Q: What does r²SCAN+U give for RbBaNiIrO₆ (#166)?
A: The net magnetic moment is 0.00 μB per formula unit.

Task: estimate the r²SCAN+rVV10 result for AlGe5Bi2 (Pmm2).
Answer: net magnetic moment 0.00 μB per formula unit

Q: What does r²SCAN give for ScTiNb₂CN₃ (#156)?
A: The net magnetic moment is 0.00 μB per formula unit.

Q: What does LDA give for LaCo2SiN (Cmcm) (remark: another spin order may be lower)?
A: The net magnetic moment is 0.87 μB per formula unit.

Task: estimate the r²SCAN result for Mn6AlGe (P4/mmm).
Answer: net magnetic moment 0.20 μB per formula unit

Q: What does r²SCAN+rVV10 give for GeWO₅ (#14)?
A: The net magnetic moment is 0.00 μB per formula unit.

Task: estimate the r²SCAN result for post-perovskite calcium iridate.
Answer: net magnetic moment 0.00 μB per formula unit

Q: What does r²SCAN give for NbRh₄Zn₂Ga (#123)?
A: The net magnetic moment is 0.00 μB per formula unit.

Task: estimate the r²SCAN result for Mn₂Rh₂H (#64).
Answer: net magnetic moment 9.18 μB per formula unit

Task: estimate the r²SCAN result for boron carbide (B₁₃C₂).
Answer: net magnetic moment 0.00 μB per formula unit

Task: estimate the r²SCAN result for EuGdAlO₄ (#107).
Answer: net magnetic moment 0.01 μB per formula unit

Task: estimate the PBE result for Cr3Si-type V₃Ge.
Answer: net magnetic moment 0.00 μB per formula unit